Calculated properties

hexagonal ZrPo in P6_3/mmc | r²SCAN | elastic modulus c11: 117 GPa | elastic modulus c12: 56.5 GPa | elastic modulus c13: 68.8 GPa | elastic modulus c33: 167 GPa | elastic modulus c44: 93.9 GPa